Simulation summary

Q: What does GGA-PBEsol give for CdHfO3 (cadmium hafnate) [R3] (ordered R3 structure with 88% unlike-atom pairs)?
A: The energy per atom referenced to the R-3 atomic arrangement is 23.01 meV atom⁻¹.